Simulation summary

compound	space group	case	method	remark	result
MgV2O2F6	P1	-	r2SCAN+U	-	bulk over shear modulus 1.34; longitudinal sound speed 4.93 km/s; transverse sound speed 3.02 km/s; mean sound speed 3.33 km/s; Debye temperature 416 K; minimum lattice thermal conductivity 1.1 W/(m K)
RuAl(111) deposited on BaB$_2$O$_4$(11-20)	-	-	r2SCAN+rVV10	-	shortest distance across 2.06 Å; interface dipole 2.37 eV
brownmillerite Sr2In2O5	Ima2	N on O's site, site 4b at 0.25 0.62 0.39, in the growth that favours it most	r2SCAN with HSE06 band edges	-	formation energy with Fermi level in mid gap 2.43 eV
In$_{0.5}$Al$_{0.5}$As$_{0.375}$P$_{0.625}$/GaAs, pseudomorphic on AlAs$_{0.5625}$P$_{0.4375}$(001)	-	-	HSE06+SOC	-	electron barrier from the first layer into the second -0.035 eV; hole barrier from the first layer into the second -0.460 eV; calculated first layer's gap 1.874 eV; calculated second layer's gap 1.379 eV
ordered Cd$_{0.25}$Zn$_{0.75}$S	P-43m	Al incorporated on the Zn sublattice (Al$_\text{Zn}$), in the growth environment that most promotes this defect	r2SCAN with HSE06 band edges	-	formation energy with Fermi level at valence band top (charge +1) -1.82 eV; formation energy with Fermi level at valence band top (charge 0) 1.08 eV
BaSrCu$_2$Se$_2$F$_2$	P4mm	La incorporated on the Sr sublattice (La$_\text{Sr}$)	r2SCAN with HSE06 band edges	further charges may be stable	unpaired electrons (charge +1) 0.00; unpaired electrons (charge 0) 1
Ca$_{16}$Mg$_{12}$Zn	Cm	-	DFT-r2SCAN	-	resistivity times mean free path along worst axis 34.4 ×10⁻¹⁶ Ω m²
BaPdSe$_2$	Cmcm	-	r2SCAN+rVV10	-	nearest neighbours (Pd–Se) 2.49 Å; nearest neighbours (Ba–Se) 3.25 Å
interface between largely disordered Ir$_3$Tl and ZrO$_2$	-	-	DFT-r2SCAN	a learned potential made the glass	work function of the parted electrode 4.462 eV; unrelaxed work of separation 0.936 J/m²
Ni$_2$AsTe$_2$	P6$_3$/mmc	-	r2SCAN+rVV10	-	bulk modulus 42 GPa
brownmillerite-type La$_2$Co$_2$O$_5$	-	-	r2SCAN+U	-	energy of formation -2.62 eV/atom
NaLaUS$_4$	Imma	-	r2SCAN+rVV10	-	site moments (U) 1.90 μB